Calculated properties

PBEsol run on Ni3Pt5Si8Ge8 [I4/mmm] finished: volume of the conventional unit cell (48 atoms) = 764.8 Å³
PBEsol run on CrLu3Nd3SbTe [P-6] finished: cell volume = 241.2 Å³, number of atoms in the cell = 9
PET-OMat-S (machine-learned potential) run on BiRbCl6 [R-3m] finished: conventional cell volume (hexagonal axes) = 870.9 Å³, number of formula units Z = 3
r2SCAN run on WIrRhAl [I4/mmm] finished: volume of the unit cell = 224.3 Å³, number of atoms in the cell = 16